Computed values

At the PET-MAD-S 1.6 (machine-learned potential) level, chalcopyrite silver gallium selenide shows a unit cell volume of 397.9 Å³ and a number of atoms in the cell of 16.
At the DFT (PBE) level, fluorite-type magnesium fluoride (space group Fm3̄m) shows a unit cell volume of 124.9 Å³ and a number of formula units Z of 4.